Computed values

Na$_{2}$Sr$_{6}$Rh (Fm$\bar{3}$m, No. 225) by r²SCAN → E$_{hull}$ 10 meV atom⁻¹, E$_{coh}$ per atom 2.15 eV atom⁻¹, Fermi-level density of states 0.62 per eV per atom, band-structure Sommerfeld coefficient γ$_{band}$ 13.23 mJ/(mol K²), density ρ 2.63 g/cc